Calculated properties

formula  system  method  calculated bandgap energy [eV]  experiment
2H-silver aluminum oxide  under an applied pressure of 2 GPa  PBEsol  1.6  AgAlO2 (β, cristobalite type) at ambient pressure: band gap = 2.95 eV